Computed values

Q: What does DFT-r2SCAN give for Ba3HfIr2O9 (space group P63/mmc)?
A: The average on-site harmonic force constant for barium is 92 N/m, the average on-site harmonic force constant for hafnium is 332 N/m, the average on-site harmonic force constant for iridium is 651 N/m and the average on-site harmonic force constant for oxygen is 190 N/m.